First-principles data

With r²SCAN, we obtain for CaMg<sub>5</sub>Au<sub>2</sub> [Immm] an energy above hull (E<sub>hull</sub>) of 36 meV atom⁻¹, an E<sub>coh</sub> per atom of 2.63 eV atom⁻¹, a density of states at the Fermi level of 0.43 per eV per atom, a band-structure Sommerfeld coefficient γ<sub>band</sub> of 8.16 mJ/(mol K²), a density of 5.09 g/cm³ and a heat of formation with spin-orbit effects included of -0.458 eV atom⁻¹. Calculations on CoPt6In [P4/mmm] with r²SCAN yield an energy above hull (E<sub>hull</sub>) of 13 meV atom⁻¹, an E<sub>coh</sub> per atom of 5.42 eV atom⁻¹, a density of states at the Fermi level of 0.77 per eV per atom, a band-structure Sommerfeld coefficient γ<sub>band</sub> of 14.56 mJ/(mol K²), a density of 18.17 g/cm³ and a heat of formation with spin-orbit effects included of -0.246 eV atom⁻¹. Calculations on Nb<sub>11</sub>Mo [Cmmm] with r²SCAN yield an energy above hull (E<sub>hull</sub>) of 7 meV atom⁻¹, an E<sub>coh</sub> per atom of 6.38 eV atom⁻¹, a density of states at the Fermi level of 1.31 per eV per atom, a band-structure Sommerfeld coefficient γ<sub>band</sub> of 37.1 mJ/(mol K²) and a density of 8.70 g/cm³. With r²SCAN, we obtain for Ba2Cu4DyO8 [Cmmm] an energy above hull (E<sub>hull</sub>) of 0.0 meV atom⁻¹, a density of states at the Fermi level of 0.15 per eV per atom, a band-structure Sommerfeld coefficient γ<sub>band</sub> of 5.2 mJ/(mol K²), a density of 6.76 g/cm³ and a total magnetization excluding 4f moments of 0.00 μB per formula unit. With r²SCAN, we obtain for Sc<sub>3</sub>SiN [P4/mbm] an energy above hull (E<sub>hull</sub>) of 66 meV atom⁻¹, an E<sub>coh</sub> per atom of 5.55 eV atom⁻¹, a density of states at the Fermi level of 0.60 per eV per atom, a band-structure Sommerfeld coefficient γ<sub>band</sub> of 7.10 mJ/(mol K²) and a density of 3.60 g/cm³. Calculations on Rh<sub>2</sub>CoGa [P4/mmm] with r²SCAN yield an energy above hull (E<sub>hull</sub>) of 48 meV atom⁻¹, an E<sub>coh</sub> per atom of 4.96 eV atom⁻¹, a density of states at the Fermi level of 0.59 per eV per atom, a band-structure Sommerfeld coefficient γ<sub>band</sub> of 5.56 mJ/(mol K²) and a density of 10.55 g/cm³. With r²SCAN+rVV10, we obtain for Y8PtP3Te4 [R-3m] an energy above hull (E<sub>hull</sub>) of 53 meV atom⁻¹, an E<sub>coh</sub> per atom of 5.54 eV atom⁻¹, a density of states at the Fermi level of 0.47 per eV per atom, a band-structure Sommerfeld coefficient γ<sub>band</sub> of 17.6 mJ/(mol K²), a density of 6.01 g/cm³ and a heat of formation with spin-orbit effects included of -1.690 eV atom⁻¹. With r²SCAN, we obtain for TiCoIrGa [F-43m] an energy above hull (E<sub>hull</sub>) of 0.0 meV atom⁻¹, an E<sub>coh</sub> per atom of 5.57 eV atom⁻¹, a density of states at the Fermi level of 0.30 per eV per atom, a band-structure Sommerfeld coefficient γ<sub>band</sub> of 2.88 mJ/(mol K²), a density of 11.33 g/cm³ and a heat of formation with spin-orbit effects included of -0.717 eV atom⁻¹. Calculations on SrAsP<sub>2</sub> [C2/m] with r²SCAN yield an energy above hull (E<sub>hull</sub>) of 35 meV atom⁻¹, an E<sub>coh</sub> per atom of 3.59 eV atom⁻¹, a density of states at the Fermi level of 0.03 per eV per atom, a band-structure Sommerfeld coefficient γ<sub>band</sub> of 0.24 mJ/(mol K²) and a density of 3.99 g/cm³. With r²SCAN, we obtain for Zr2AgN [Cmcm] an energy above hull (E<sub>hull</sub>) of 0.0 meV atom⁻¹, an E<sub>coh</sub> per atom of 5.81 eV atom⁻¹, a density of states at the Fermi level of 0.36 per eV per atom, a band-structure Sommerfeld coefficient γ<sub>band</sub> of 3.36 mJ/(mol K²) and a density of 7.78 g/cm³. With r²SCAN, we obtain for HfTa2C3 [Immm] an energy above hull (E<sub>hull</sub>) of 4 meV atom⁻¹, an E<sub>coh</sub> per atom of 8.37 eV atom⁻¹, a density of states at the Fermi level of 0.26 per eV per atom, a band-structure Sommerfeld coefficient γ<sub>band</sub> of 3.66 mJ/(mol K²), a density of 13.87 g/cm³ and a heat of formation with spin-orbit effects included of -0.841 eV atom⁻¹. With r²SCAN, we obtain for Sc<sub>2</sub>MgPd<sub>3</sub> [P4/mmm] an energy above hull (E<sub>hull</sub>) of 0.0 meV atom⁻¹, an E<sub>coh</sub> per atom of 4.54 eV atom⁻¹, a density of states at the Fermi level of 0.48 per eV per atom, a band-structure Sommerfeld coefficient γ<sub>band</sub> of 6.84 mJ/(mol K²) and a density of 6.97 g/cm³. Calculations on ordered Ba<sub>0.5</sub>Ca<sub>0.5</sub>LaTe<sub>2</sub> [P2/m] with r²SCAN+rVV10 yield an energy above hull (E<sub>hull</sub>) of 60 meV atom⁻¹, an E<sub>coh</sub> per atom of 4.74 eV atom⁻¹, a density of states at the Fermi level of 0.51 per eV per atom, a band-structure Sommerfeld coefficient γ<sub>band</sub> of 4.76 mJ/(mol K²), a density of 5.67 g/cm³ and a heat of formation with spin-orbit effects included of -1.864 eV atom⁻¹. With r²SCAN, we obtain for Ba<sub>3</sub>In<sub>2</sub>Sn<sub>9</sub> [Immm] an energy above hull (E<sub>hull</sub>) of 95 meV atom⁻¹, an E<sub>coh</sub> per atom of 3.24 eV atom⁻¹, a density of states at the Fermi level of 0.37 per eV per atom, a band-structure Sommerfeld coefficient γ<sub>band</sub> of 12.3 mJ/(mol K²), a density of 6.35 g/cm³ and a heat of formation with spin-orbit effects included of -0.369 eV atom⁻¹. With r²SCAN+rVV10, we obtain for CaYRh [I4mm] an energy above hull (E<sub>hull</sub>) of 124 meV atom⁻¹, an E<sub>coh</sub> per atom of 4.58 eV atom⁻¹, a density of states at the Fermi level of 0.46 per eV per atom, a band-structure Sommerfeld coefficient γ<sub>band</sub> of 3.27 mJ/(mol K²) and a density of 5.00 g/cm³. With r²SCAN, we obtain for LaYAgZn [F-43m] an energy above hull (E<sub>hull</sub>) of 35 meV atom⁻¹, an E<sub>coh</sub> per atom of 3.39 eV atom⁻¹, a density of states at the Fermi level of 0.67 per eV per atom, a band-structure Sommerfeld coefficient γ<sub>band</sub> of 6.36 mJ/(mol K²) and a density of 6.56 g/cm³. Calculations on La<sub>3</sub>RhPdPtSn<sub>3</sub> [P-6] with r²SCAN yield an energy above hull (E<sub>hull</sub>) of 0.0 meV atom⁻¹, an E<sub>coh</sub> per atom of 5.15 eV atom⁻¹, a density of states at the Fermi level of 0.31 per eV per atom, a band-structure Sommerfeld coefficient γ<sub>band</sub> of 6.57 mJ/(mol K²), a density of 9.18 g/cm³ and a heat of formation with spin-orbit effects included of -1.056 eV atom⁻¹. Calculations on TiCu<sub>2</sub>Si<sub>2</sub> [I4/mmm] with r²SCAN yield an energy above hull (E<sub>hull</sub>) of 67 meV atom⁻¹, an E<sub>coh</sub> per atom of 4.66 eV atom⁻¹, a density of states at the Fermi level of 0.22 per eV per atom, a band-structure Sommerfeld coefficient γ<sub>band</sub> of 2.60 mJ/(mol K²) and a density of 5.71 g/cm³. Calculations on TiNiRhGa [F-43m] with r²SCAN yield an energy above hull (E<sub>hull</sub>) of 53 meV atom⁻¹, an E<sub>coh</sub> per atom of 5.10 eV atom⁻¹, a density of states at the Fermi level of 0.16 per eV per atom, a band-structure Sommerfeld coefficient γ<sub>band</sub> of 1.52 mJ/(mol K²) and a density of 8.65 g/cm³. With r²SCAN, we obtain for YMnNiP<sub>2</sub> [I-4m2] an energy above hull (E<sub>hull</sub>) of 154 meV atom⁻¹, an E<sub>coh</sub> per atom of 4.73 eV atom⁻¹, a density of states at the Fermi level of 0.31 per eV per atom, a band-structure Sommerfeld coefficient γ<sub>band</sub> of 3.70 mJ/(mol K²) and a density of 5.92 g/cm³. Calculations on Nb<sub>2</sub>MoTe<sub>2</sub>Se<sub>4</sub> [R3m] with r²SCAN+rVV10 yield an energy above hull (E<sub>hull</sub>) of 7 meV atom⁻¹, an E<sub>coh</sub> per atom of 4.70 eV atom⁻¹, a density of states at the Fermi level of 0.37 per eV per atom, a band-structure Sommerfeld coefficient γ<sub>band</sub> of 7.83 mJ/(mol K²), a density of 6.70 g/cm³ and a heat of formation with spin-orbit effects included of -0.771 eV atom⁻¹. Calculations on Eu<sub>3</sub>Ga<sub>8</sub> [Immm] with r²SCAN yield an energy above hull (E<sub>hull</sub>) of 0.0 meV atom⁻¹, an E<sub>coh</sub> per atom of 3.25 eV atom⁻¹, a density of states at the Fermi level of 0.59 per eV per atom, a band-structure Sommerfeld coefficient γ<sub>band</sub> of 15.3 mJ/(mol K²) and a density of 6.98 g/cm³. With r²SCAN, we obtain for AgReCl<sub>6</sub> [R-3] an energy above hull (E<sub>hull</sub>) of 0.0 meV atom⁻¹, an E<sub>coh</sub> per atom of 3.05 eV atom⁻¹, a density of states at the Fermi level of 0.47 per eV per atom, a band-structure Sommerfeld coefficient γ<sub>band</sub> of 8.80 mJ/(mol K²), a density of 4.47 g/cm³ and a heat of formation with spin-orbit effects included of -0.770 eV atom⁻¹. Calculations on NiCu<sub>2</sub>Sn<sub>4</sub> [C2/m] with r²SCAN yield an energy above hull (E<sub>hull</sub>) of 52 meV atom⁻¹, an E<sub>coh</sub> per atom of 3.66 eV atom⁻¹, a density of states at the Fermi level of 0.33 per eV per atom, a band-structure Sommerfeld coefficient γ<sub>band</sub> of 5.39 mJ/(mol K²), a density of 8.28 g/cm³ and a heat of formation with spin-orbit effects included of -0.013 eV atom⁻¹.